Simulation summary

According to HSE, a Sn-on-Ga substitution (Sn_{Ga}) in beta-Ga₂O₃ (C2/m) (remark: shallow levels aren't counted) has an only stable charge state of 1 e.
According to HSE, In on Zn's site next to S on O's site in wurtzite ZnO (P63mc) (remark: shallow levels aren't counted) has an only stable charge state of 1 e.